DFT results

[r2SCAN meta-GGA] CaBiF5 (#15): unit cell volume (Z = 4) = 520.8 Å³
[r2SCAN meta-GGA] ScCuIn (#216): cell volume = 243.8 Å³, number of formula units Z = 4
[r2SCAN meta-GGA] Li3Y13O10N6 (#123): unit cell volume = 433.3 Å³, number of atoms in the cell = 32
[r2SCAN meta-GGA] Ni2Ga2Si (P-3m1): volume of the conventional unit cell (5 atoms) = 65.05 Å³
[DFT-LDA] HfGaAs (P4/nmm): cell volume V (6 atoms) = 106.6 Å³
[DFT (PBEsol)] gamma-lithium metaborate: cell volume V (16 atoms) = 114.4 Å³
[r2SCAN meta-GGA] Tl4MoO5 (#5): volume of the conventional unit cell (20 atoms) = 381.0 Å³, volume per atom = 19.05 Å³
[r2SCAN meta-GGA] niobium monoxide (NbO) (#129): volume of the unit cell (4 atoms) = 46.50 Å³
[SevenNet-l3i5 (machine-learned potential)] Cd3Zn3TeS3Se2 (Cm): volume of the unit cell = 619.7 Å³, number of atoms in the cell = 24, volume per atom = 25.82 Å³
[r2SCAN meta-GGA] VMoO5 (Pnma): unit-cell volume = 372.4 Å³, number of atoms in the cell = 28
[r2SCAN+U] CuZnMnGaO4 (#82): unit cell volume = 194.4 Å³, number of atoms in the cell = 16, volume per atom = 12.15 Å³
[HSE06 hybrid DFT] MnFePt4Ni4 (#10) (remark: not the ground state): unit cell volume (Z = 1) = 135.9 Å³
[DFT (PBEsol)] FeNi5 (#65): unit cell volume (12 atoms) = 126.2 Å³, volume per atom = 10.52 Å³
[PET-OMat-S (machine-learned potential)] manganese diboride (MnB2) (#191): cell volume (Z = 1) = 22.64 Å³
[PET-MAD-S 1.6 (machine-learned potential)] hexagonal close-packed aluminum: unit cell volume (2 atoms) = 32.01 Å³
[DFT (PBE)] CuMo3 (#166): unit-cell volume (hexagonal axes) = 183.6 Å³, number of formula units Z = 3, volume per atom = 15.30 Å³
[r2SCAN meta-GGA] ZrTiAl (P63/mmc): unit cell volume = 111.2 Å³, number of atoms in the cell = 6
[EAM (force field)] W4Mo3 (R3m): conventional cell volume (hexagonal axes) = 333.3 Å³, number of atoms in the cell = 21
[PET-OMat-S (machine-learned potential)] VAu4 (#12): volume of the unit cell (10 atoms) = 171.3 Å³
[HSE06 hybrid DFT] SrCaZnGa (#216): unit cell volume = 440.1 Å³, number of atoms in the cell = 16, volume per atom = 27.50 Å³
[r2SCAN+D4] Ta2Nb2C3S2 (P-3m1): cell volume (9 atoms) = 123.2 Å³, volume per atom = 13.69 Å³
[r2SCANh] Sr2AlSbO6 (#225): unit cell volume (Z = 4) = 465.2 Å³
[HSE06+D3] germanium tetrahydride (GeH4) (#217) (remark: doubtful: two programs disagree under rev-vdW-DF2): unit cell volume = 157.1 Å³, number of atoms in the cell = 10
[HISS] YNiHgGe2 (#119): unit cell volume (Z = 2) = 183.0 Å³